DFT results

At the DFT-r2SCAN level, ZnBeTe2 (space group No. 31) (uniaxial strain ε = +2.4% along [001]) shows a lowest optical phonon at the zone centre (negative if imaginary) of 54.57 cm⁻¹, a mean electronic relative permittivity of 7.372 and a long-wavelength refractive index (mean over directions) of 2.715.

According to SevenNet-0 (machine-learned potential), Al5PAsSb3 (space group No. 160) has a lowest optical phonon at the zone centre (negative if imaginary) of 36.71 cm⁻¹.

At the DFT-PBEsol level, Co2RuSi2 (space group I4/mmm) shows a lowest optical phonon at the zone centre (negative if imaginary) of 27.60 cm⁻¹.

According to DFT-r2SCAN, SnCd4Te5 (space group No. 166) has a lowest optical phonon at the zone centre (negative if imaginary) of 28.09 cm⁻¹.

According to PET-OMat-S (machine-learned potential), In3NAs2 (space group No. 156) has a lowest optical phonon at the zone centre (negative if imaginary) of 33.88 cm⁻¹.

According to PET-OMat-S (machine-learned potential), Zn2Hg2CdTe5 (space group No. 160) has a lowest optical phonon at the zone centre (negative if imaginary) of 18.35 cm⁻¹, a mean lattice thermal conductivity at 300 K of 1.359 W/(m K), a lattice thermal conductivity across the c axis at 300 K of 1.576 W/(m K), a lattice thermal conductivity along the c axis at 300 K of 0.925 W/(m K) and a mean lattice thermal conductivity at 300 K with a single isotope of each element of 1.368 W/(m K).

According to MACE-MPA-0 (machine-learned potential), BaSr2MgO (space group P4/mmm) has a lowest optical phonon at the zone centre (negative if imaginary) of 43.59 cm⁻¹.

According to PET-OMat-S (machine-learned potential), FeCaSrBaO5 (space group No. 44) (at p = 8 GPa) has a lowest optical phonon at the zone centre (negative if imaginary) of 95.59 cm⁻¹.

According to DFT-PBEsol, Rb3YBr6 (space group R-3) (on the lattice of Rb3ScBr6) has a lowest optical phonon at the zone centre (negative if imaginary) of 33.02 cm⁻¹, a mean electronic relative permittivity of 2.898, a long-wavelength refractive index (mean over directions) of 1.702 and a birefringence (extraordinary less ordinary index) of 0.012.

At the BEEF-vdW level, orthorhombic GeS (space group Pnma) shows a lowest optical phonon at the zone centre (negative if imaginary) of 43.11 cm⁻¹.

At the DFT-PBEsol level, AlZn4Hf5 (space group No. 123) shows a lowest optical phonon at the zone centre (negative if imaginary) of 50.93 cm⁻¹.

According to DFT-HSE06, AlGaB2As4 (space group No. 38) has a lowest optical phonon at the zone centre (negative if imaginary) of 82.65 cm⁻¹.

At the DFT (LDA) level, AlIn2BAs4 (space group No. 38) (at p = 4 GPa) shows a lowest optical phonon at the zone centre (negative if imaginary) of 36.53 cm⁻¹.

At the DFT-HSE06 level, Ga2TiMg (space group No. 123) (uniaxial strain ε = -0.8% along [001]) shows a lowest optical phonon at the zone centre (negative if imaginary) of 150.2 cm⁻¹.

According to r2SCAN+D3(BJ), Tl2RbKO2 (space group No. 8) has a lowest optical phonon at the zone centre (negative if imaginary) of 52.51 cm⁻¹, a mean electronic relative permittivity of 4.613 and a long-wavelength refractive index (mean over directions) of 2.148.

According to DFT-r2SCAN, BiCdRbI6 (space group No. 149) (at p = 6 GPa) has a lowest optical phonon at the zone centre (negative if imaginary) of -36.68 cm⁻¹, a mean electronic relative permittivity of 5.156, a long-wavelength refractive index (mean over directions) of 2.271 and a birefringence (extraordinary less ordinary index) of -0.090.

At the DFT-HSE06 level, CoMgGe (space group No. 129) (+1.5% biaxial strain parallel to (001), zero out-of-plane strain) shows a lowest optical phonon at the zone centre (negative if imaginary) of 146.4 cm⁻¹.

According to DFT-r2SCAN, Fe6SnGe (space group P4/mmm) has a lowest optical phonon at the zone centre (negative if imaginary) of 123.3 cm⁻¹.

At the DFT-PBEsol level, ScSbSe3 (space group No. 11) shows a lowest optical phonon at the zone centre (negative if imaginary) of 45.63 cm⁻¹.

According to PET-OMAD-S (machine-learned potential), GaAlTa8Ge2 (space group No. 89) (+1.2% isotropic strain within the (001) plane) has a lowest optical phonon at the zone centre (negative if imaginary) of 87.54 cm⁻¹.

According to DFT-PBEsol, Cd3ZnO4 (space group No. 47) has a lowest optical phonon at the zone centre (negative if imaginary) of -106.6 cm⁻¹.

According to DFT-r2SCAN, tetragonal CsO2 (space group No. 139) (+2.4% biaxial strain parallel to (001), zero out-of-plane strain) has a lowest optical phonon at the zone centre (negative if imaginary) of 113.6 cm⁻¹.

According to DFT-r2SCAN, PbAg2Se2Te (space group No. 36) has a lowest optical phonon at the zone centre (negative if imaginary) of 16.43 cm⁻¹.

According to rVV10, C3BrN (space group No. 11) has a lowest optical phonon at the zone centre (negative if imaginary) of 39.83 cm⁻¹.